trigonal Te(101̄0) on a cubic KHgF₃(100) substrate was studied in r2SCAN+rVV10 with HSE06 band edges, where its Ev(film) - Ev(substrate) equals 1.96 eV and its Ec(film) - Ec(substrate) equals 0.203 eV. Pnma SrGd2O4(100) on I41/amd HfSiO4(100) was studied in r2SCAN+rVV10 with HSE06 band edges (remark: 4f levels left out), where its Ev(film) - Ev(substrate) equals 1.32 eV and its Ec(film) - Ec(substrate) equals -0.88 eV. Within r2SCAN+rVV10 with HSE06 band edges, R-3m YOF(0001) on Fm-3m Mg2Si(111) is found to have an Ev(film) - Ev(substrate) of -5.27 eV and an Ec(film) - Ec(substrate) of 0.85 eV. Within r2SCAN+rVV10, I-42d CuAlSe2(110) on F-43m ZnSe(110) is found to have an Ev(film) - Ev(substrate) of 0.72 eV. cubic BaF₂(110) on a cubic PbSe(110) substrate, fit 2 was studied in r2SCAN+rVV10 with HSE06 band edges, where its Ev(film) - Ev(substrate) equals -4.63 eV and its Ec(film) - Ec(substrate) equals 3.89 eV. Fm-3m NaF(100) on R-3m NaScO2(10-14) was studied in r2SCAN+rVV10 with HSE06 band edges, where its Ev(film) - Ev(substrate) equals -3.34 eV and its Ec(film) - Ec(substrate) equals -0.293 eV. Within r2SCAN+rVV10 with HSE06 band edges, cubic RuSi(100) on a TiO₂(100) [P4₂/mnm] substrate is found to have an Ev(film) - Ev(substrate) of 2.69 eV and an Ec(film) - Ec(substrate) of 0.02 eV. Within HSE06, Pnma LaGaO3(100) on Pm-3m SrTiO3(110) (remark: this method missed its lab check) is found to have an Ev(film) - Ev(substrate) of -0.23 eV and an Ec(film) - Ec(substrate) of 1.97 eV. Within r2SCAN+rVV10 with HSE06 band edges, monoclinic SrAl₄O₇(100) on a rhombohedral Sr₃P₂O₈(0001) substrate is found to have an Ev(film) - Ev(substrate) of 0.03 eV and an Ec(film) - Ec(substrate) of -1.91 eV. Within r2SCAN+rVV10 with HSE06 band edges, InSe(0001) [P6₃/mmc] on a cubic HfO₂(111) substrate is found to have an Ev(film) - Ev(substrate) of 2.06 eV and an Ec(film) - Ec(substrate) of -2.25 eV. Within r2SCAN+rVV10 with HSE06 band edges, C2/m AlNbO4(20-1) on Fm-3m Na2O(110) is found to have an Ev(film) - Ev(substrate) of -3.24 eV and an Ec(film) - Ec(substrate) of -1.72 eV. Within r2SCAN+rVV10 with HSE06 band edges, cubic ZnS(110) on a monoclinic Nb₂O₅(100) substrate is found to have an Ev(film) - Ev(substrate) of 2.21 eV and an Ec(film) - Ec(substrate) of 1.51 eV.